Task: estimate the DFT (r2SCAN) result for RbVAs2O8 [C2/m, monoclinic].
Answer: unit cell volume (Z = 2) 369.4 Å³

Task: estimate the DFT (PBE) result for SiC [Imm2].
Answer: unit cell volume (12 atoms) 129.1 Å³

Task: estimate the PBEsol+D3 result for SnCs2Cl5Br [I4mm, tetragonal].
Answer: unit cell volume (Z = 2) 556.5 Å³

Q: What does DFT (r2SCAN) give for Ni3Sn-type LaAl3 [P63/mmc]?
A: The unit cell volume (8 atoms) is 179.4 Å³ and the volume per atom is 22.42 Å³.